DFT (r2SCAN) run on crystalline MoTi on amorphous ZrO2 (remark: a learned potential made the glass; this method failed its lab check) finished: EWF = 3.657 eV
DFT (r2SCAN) run on interface between W3Ba and amorphous HfO2 (remark: a learned potential made the glass; this method failed a lab check: effective work function on HfO₂) finished: EWF = 3.216 eV
DFT (r2SCAN) run on interface between crystalline Ta3AlC4 and amorphous HfO2, with 7 interfacial O atoms per nm² (remark: a learned potential made the glass; this method failed its lab check) finished: EWF = 3.832 eV
DFT (r2SCAN) run on interface between CaZr and amorphous SiO2 (remark: a learned potential made the glass) finished: EWF = 3.141 eV, Φm of the separated electrode = 2.676 eV, work of separation W_sep without relaxation = 3.025 J/m²